Calculated properties

When C6 Mo2 Nb1 Ti3 (C2/m) is calculated with r²SCAN, the α²F-weighted log-average phonon energy from r2SCAN is 26.9 meV, the intrinsic London penetration depth calculated with r²SCAN is 61 nm, the r2SCAN superconducting coherence length in the clean limit is 24 nm, the relative spread of the superconducting gap Δk across the Fermi surface in r2SCAN is 33 %, the twice the first moment of the Eliashberg function α²F(ω) in r2SCAN is 1409 meV² and the Jd (clean limit) is 110 MA/cm².

We ran r²SCAN on Sr2Al (C2/m) and found that its volume scaling exponent of the magnetic moment is -1.43 and its bulk modulus −V(∂P/∂V) is 19.0 GPa.

When the (110) face of Cu2 Ni1 Zn3 (P4/mmm) (7.5 Å film) is calculated with LDA, the calculated energy band gap is 0.00 eV.

When Mo1 Pt3 Rh4 (I4/mmm) is calculated with r²SCAN, the N(EF) is 0.89 per eV per atom.